Computed values

Within derived from AMSET without the carriers' screening of phonons (r2SCAN's bands fitted to HSE06's, with spin-orbit coupling), and from the phonons' Boltzmann equation (r2SCAN+U), Zn2Mo3O8 in P63mc is found to have a peak n-type ZT at 900 K with the lattice thermal conductivity scaled from 300 K of 0.030.